DFT results

- Zr$_{2}$VCo$_{2}$ (space group Immm): r2SCAN meta-GGA cell volume V (Z = 2) 157.6 Å³
- Sr$_{3}$TaNb$_{2}$O$_{9}$ (space group P$\bar{3}$m1): r2SCAN+rVV10 cell volume V (15 atoms) 196.0 Å³
- MoCo (space group P4/mmm): SevenNet-0 (machine-learned potential) cell volume V (Z = 1) 25.90 Å³
- In$_{3}$As$_{2}$ (space group R$\bar{3}$m): optB88-vdW cell volume V (hexagonal axes, 15 atoms) 379.4 Å³, volume per atom 25.29 Å³
- In3AlPSb3 (space group Amm2): MS-PBEl cell volume V 506.3 Å³, number of atoms in the cell 16
- FeAu (space group R$\bar{3}$m): EAM (force field) cell volume V (hexagonal axes, Z = 3) 84.93 Å³
- Ti2Pd3 (space group Cmcm): SevenNet-l3i5 (machine-learned potential) cell volume V 316.5 Å³, number of formula units Z 4
- La$_{2}$PdPt$_{4}$Ge$_{3}$ (space group P$\bar{4}$m2): r2SCAN meta-GGA cell volume V 195.8 Å³, number of atoms in the cell 10, volume per atom 19.58 Å³
- Tl$_{2}$PS$_{3}$ (space group P$\bar{1}$): r2SCAN+rVV10 cell volume V (12 atoms) 322.7 Å³
- Li$_{2}$ZrMoO$_{6}$ (space group R3): MACE-MPA-0 (machine-learned potential) cell volume V (hexagonal axes, Z = 3) 337.8 Å³
- Sr$_{3}$Bi$_{2}$ (space group P$\bar{3}$m1): r2SCAN meta-GGA cell volume V 204.3 Å³, number of atoms in the cell 5
- ScAl6GaN8 (space group P3m1): r2SCAN meta-GGA cell volume V 176.0 Å³, number of atoms in the cell 16
- Ga$_{2}$TeSe (space group P4$_{2}$/mcm): PET-MAD-S 1.6 (machine-learned potential) cell volume V 426.2 Å³, number of formula units Z 4, volume per atom 26.64 Å³
- NiAs-type PtBi (space group P6$_{3}$/mmc): DFT (PBE) cell volume V 94.63 Å³, number of atoms in the cell 4, volume per atom 23.66 Å³
- GaB3As3Sb (space group Pmm2): DFT (PBEsol) cell volume V (Z = 1) 134.1 Å³
- CsTlCu$_{2}$Cl$_{4}$ (space group I222): DFT (PBEsol) cell volume V 472.6 Å³, number of formula units Z 2